Zn$_3$In$_2$Te$_6$ (space group R3, rhombohedral) / r²SCAN+rVV10 / net magnetisation per formula unit: 0.00 μB
CsLaCdTe$_3$ (space group Cmcm, orthorhombic) / HSE06+D3 / total spin moment: 0.00 μB/formula unit
dicesium selenide (Cs$_2$Se) (space group P6$_3$/mmc, hexagonal) / rev-vdW-DF2 / total spin moment per formula unit: 0.00 μB
La$_4$Si$_2$Bi (space group I$\bar{4}$2d, tetragonal) / r2SCAN meta-GGA / total spin moment: 0.00 μB/formula unit
Mg$_3$CoSi$_2$O$_8$ (space group Pmc2$_1$, orthorhombic) / r2SCAN meta-GGA (remark: another spin order may be lower) / net magnetic moment: 3.00 μB/formula unit
VCo3B4 (space group Pmm2) / r2SCAN meta-GGA / magnetic moment: 0.00 μB per formula unit
double perovskite barium erbium niobate / r2SCAN meta-GGA (remark: 4f moments left out) / magnetic moment per formula unit: 0.00 μB
MgAl$_2$SnSb$_4$ (space group I$\bar{4}$, tetragonal) / r²SCAN+rVV10 / total magnetic moment per formula unit: 0.00 μB
MoVS$_2$Se$_2$ (space group P3m1, trigonal) / DFT-LDA (remark: another spin order may be lower) / total spin moment: 0.51 μB per formula unit
RaWS$_4$ (space group P4/nbm, tetragonal) / r2SCAN meta-GGA / net magnetic moment: 0.00 μB per formula unit
TaI2Cl2 (space group Immm) / r²SCAN+rVV10 / net moment: 0.00 μB/formula unit
Ir$_3$PdSn$_4$ (space group P2$_1$/c, monoclinic) / DFT-LDA / magnetic moment: 0.00 μB/formula unit
La$_2$Mn$_2$O$_3$S$_2$ (space group I4/mmm, tetragonal) / rev-vdW-DF2+SOC (remark: not the ground state) / total magnetic moment: 9.38 μB per formula unit
SrPtBe (space group P6$_3$/mmc, hexagonal) / r2SCAN meta-GGA / total magnetic moment per formula unit: 0.00 μB
nickel(II) metavanadate (NiV$_2$O$_6$) (space group P$\bar{1}$, triclinic) / r²SCAN+U+rVV10 (remark: the magnetic order is undecided) / magnetic moment per formula unit: 2.00 μB
TiW$_3$N$_4$ (space group Pm$\bar{3}$m, cubic) / r2SCAN meta-GGA / magnetic moment: 0.00 μB per formula unit
CaPrSi$_3$ (space group Cmcm, orthorhombic) / r2SCAN meta-GGA (remark: 4f moments left out) / net moment per formula unit: 0.00 μB
NiIr7 (space group P-6m2) / r²SCAN+rVV10 (remark: the magnetic order is undecided) / net moment: 0.73 μB/formula unit
Ir$_4$GaAl$_3$ (space group I4/mmm, tetragonal) / r2SCAN meta-GGA / magnetic moment: 0.00 μB per formula unit
Cs$_3$Al$_2$H$_9$ (space group P6$_3$/mmc, hexagonal) / r²SCANh / total spin moment: 0.00 μB per formula unit
K$_2$S$_2$O$_5$ (space group P2$_1$/m, monoclinic) / r²SCAN+rVV10 / total magnetic moment: 0.00 μB per formula unit
aluminum orthotantalate (AlTaO$_4$) (space group I4$_1$/a, tetragonal) / r2SCAN meta-GGA / net moment per formula unit: 0.00 μB
CoNi$_5$ (space group P4/mmm, tetragonal) / r2SCAN meta-GGA / magnetic moment: 5.47 μB per formula unit
Sr$_3$FeN$_3$ (space group P6$_3$/m, hexagonal) / r2SCAN meta-GGA (remark: not the ground state) / magnetic moment: 2.22 μB/formula unit